Crystal	Symmetry	Case	Method	Remark	Result	measured
BaZrTi2O7	C2	-	HSE06+BSE	-	binding energy of the lowest direct exciton 1.102 eV; energy of the lowest bright exciton 4.616 eV; refractive index at 589 nm with excitons 2.142	-
AlNbO4	Pnc2	+2.4% uniaxial strain along [100], other dimensions held	HSE06+BSE	-	binding energy of the lowest direct exciton 0.861 eV; energy of the lowest bright exciton 4.076 eV; refractive index at 589 nm with excitons 2.288	-
Ba2MgF6	I4/mmm	-0.75% biaxial strain in the (001) plane	HSE06+BSE	-	binding energy of the lowest direct exciton 1.298 eV; refractive index at 589 nm with excitons 1.629	-
NaLaHf2O6	R3	-	HSE06+BSE	doubtful	binding energy of the lowest direct exciton 0.784 eV; energy of the lowest bright exciton 5.101 eV; refractive index at 589 nm with excitons 2.071	-
AgZnF3 fluoroperovskite	-	lattice parameters set to KZnF3 values	HSE06+BSE	-	binding energy of the lowest direct exciton 1.701 eV; refractive index at 589 nm with excitons 1.652	-
sodium hexafluorotantalate (NaTaF6)	Fm-3m	+3% (111) biaxial strain	HSE06+BSE	-	binding energy of the lowest direct exciton 4.641 eV; energy of the lowest bright exciton 5.249 eV; refractive index at 589 nm with excitons 1.442	-
YF3	P63/mmc	on the lattice of PuF3	HSE06+BSE	-	binding energy of the lowest direct exciton 1.850 eV; energy of the lowest bright exciton 7.549 eV; refractive index at 589 nm with excitons 1.656	unstrained YF3 (Pnma): refractive index 1.46 (at 2500 nm)
wolframite-type gallium tantalate	-	-	HSE06+BSE	-	binding energy of the lowest direct exciton 0.564 eV; refractive index at 589 nm with excitons 2.269	-